Calculated properties

formula	symmetry	theory	result
CdZn4Se5	I-4m2, No. 119	PET-OMat-S (machine-learned potential)	volume of the unit cell (20 atoms) 496.0 Å³
Heusler Ni2TiGa	Fm-3m, No. 225	DFT-r2SCAN	cell volume V 198.4 Å³; number of atoms in the cell 16
hexagonal Li3P	-	MACE-MPA-0 (machine-learned potential)	unit cell volume 118.3 Å³; number of atoms in the cell 8
Ni4GeB	C2/c, No. 15	DFT-r2SCAN	unit cell volume 247.0 Å³; number of formula units Z 4; volume per atom 10.29 Å³
Ca4BiSbS	Cmcm, No. 63	r²SCAN+rVV10	unit cell volume (28 atoms) 868.6 Å³; volume per atom 31.02 Å³
Sc2Ta3C4	C2/m, No. 12	MACE-MPA-0 (machine-learned potential)	conventional cell volume 229.6 Å³; number of formula units Z 2
Mn3TiO8	Pm, No. 6	r²SCAN+U	unit cell volume (12 atoms) 124.2 Å³
Pb2SSe	C2/m, No. 12	DFT-r2SCAN	unit cell volume 448.5 Å³; number of formula units Z 4
Cm3Os2O10	P-1, No. 2	DFT-r2SCAN	conventional cell volume 188.2 Å³; number of atoms in the cell 15
Ba3Y4O9	R32, No. 155	DFT-r2SCAN	conventional cell volume (hexagonal axes) 818.9 Å³; number of atoms in the cell 48; volume per atom 17.06 Å³
Sr2NdBiO6	P21/c	DFT-r2SCAN	unit-cell volume 312.0 Å³; number of formula units Z 2
CaZn2Sb2	P-3m1, No. 164	HSEsol	cell volume 124.5 Å³; number of atoms in the cell 5
Pd5Ni	C2/m	DFT-PBEsol	volume of the unit cell (Z = 2) 168.0 Å³
SnS	Pnma, No. 62	HSEsol	conventional cell volume (Z = 4) 189.9 Å³; volume per atom 23.74 Å³
LiCuAl2S4	I-4, No. 82	DFT-r2SCAN	unit cell volume (16 atoms) 302.4 Å³
RbAuSeS2	C2/c, No. 15	DFT-r2SCAN	cell volume 584.6 Å³; number of formula units Z 4